First-principles data

* Ti5Si4 [Pnma], (120) surface: DFT-PBEsol surface energy γ 2.3 J m-2
* Au5Pd4(1 0 0) surface [I4/mmm, No. 139], t_film = 17.0 Å: DFT (LDA) (remark: doubtful: it includes the strain energy of another functional's geometry) surface energy γ 2.1 J m-2
* Y4TaN5 [I4], (001) surface: DFT (r2SCAN) surface energy γ 1.1 J m-2
* AsHLi2Sr(1 0 0) surface [Cmcm, No. 63], t_film = 6.3 Å: HISS (remark: doubtful: it includes the strain energy of another functional's geometry) surface energy γ 0.7 J m-2
* In6Ni3Pd(11-20) surface [P3m1, No. 156], t_film = 8.8 Å: BEEF-vdW (remark: doubtful: it includes the strain energy of another functional's geometry) surface energy γ 0.8 J m-2
* Hf3O8Rb2(0 0 1) surface [P-1, No. 2]: DFT (r2SCAN) surface energy γ 0.3 J m-2
* NTiZr2(0 0 1) surface [Immm, No. 71], Zr-terminated, with TiN beneath: DFT (r2SCAN) surface energy γ 1.9 J m-2
* Cu3Ga8Mg3(1 0 0) surface [Immm, No. 71]: DFT (r2SCAN) surface energy γ 0.9 J m-2